Calculated properties

At the r²SCAN0 level, tetrafluoromethane phase II (at a pressure of 2 GPa) shows a calculated bandgap energy of 13.66 eV.

At the r²SCAN level, orthorhombic Zn3PtY (Cmcm) shows a N(EF) with SOC of 0.50 per eV per atom and a binding energy per atom relative to free atoms (SOC included) of 3.35 eV atom⁻¹.

At the r²SCAN level, hexagonal Al2NiHf6(10-10) surface (P-62m) (spin polarisation off) shows an electron work function of 4.10 eV.

At the r²SCAN level, Ca2Ge (Fm-3m) shows a rigidity modulus of 27.0 GPa, a Young's modulus (Y) of 65.5 GPa, a ν of 0.21, a crystal density of 2.75 g/cm3, an inverse volume compressibility of 38.2 GPa and a universal elastic anisotropy index of 0.35.

According to r²SCAN+rVV10, Rb3K2TlCl6 (C2/m) has an energy separation ΔE to the next valence band of 0.86 eV.

According to r²SCAN, Cu3Ag (C2/m) has a Cu 3d PDOS at EF (states/eV/Cu atom) of 0.090 and an Ag 4d PDOS at EF (states/eV/Ag atom) of 0.052.

According to r²SCAN, tetragonal InNiLa2 (P4/mmm) has a volume-normalized absorption cross section of a small nanosphere in water (400–700 nm) of 17 μm²/μm³ and a volume-normalized absorption cross section of a small nanosphere in water (700–1350 nm) of 5.2 μm²/μm³.

According to r²SCAN, the (111) surface of FeSi-type RuSi (P213) (ending in Ru over 3 Si) has an electron work function of 4.68 eV.

According to r²SCAN, tetragonal Al4Ga2AgLa (P4/mmm) has a volume-normalized absorption cross section of a small nanosphere in water (400–700 nm) of 11 μm²/μm³ and a volume-normalized absorption cross section of a small nanosphere in water (700–1350 nm) of 4.5 μm²/μm³.

According to r²SCAN, monoclinic ZnAu4Pd3 (C2/m) has an average interband ε₂ between 800 and 2500 nm of 44.

At the r²SCAN level, monoclinic cerium disulfide (CeS2) (P21/c) shows a density of states at the Fermi level of 0.029 per eV per atom.

At the r²SCAN+rVV10 with HSE06 band edges level, fcc Co (100) deposited on orthorhombic CaTiO3 (010) (remark: this method failed a lab check: a barrier's change between two metals on one substrate) shows an electron barrier height of 0.59 eV and a hole barrier height of 3.34 eV.

According to phonons at Γ and the response to a field (r²SCAN+rVV10), tetragonal digallium pentatelluride (Ga2Te5) (I4/m) (temperature: 600, bands: hse06, carriers: electrons, doping: 19) has an AMSET input static dielectric constant ε0 of 22.0 and an effective polar optical phonon energy of 19 meV.

At the PBEsol level, Cu6Ga2N (Fm-3m) shows a calculated bandgap energy of 0.00 eV.

At the r²SCAN+U and HSE06 level, monoclinic W2Mg4O9 (C2/c) shows a total (electronic + ionic) dielectric constant of 12.4.

According to r²SCAN+rVV10, monoclinic CeK2S3 (C2/m) has a valence-band hole effective mass at an angle of 6° to a of 3.6 m0, an effective mass of holes in the b direction of 5.0 m0 and a hole eff. mass (6° from ab-plane normal) of 10 m0.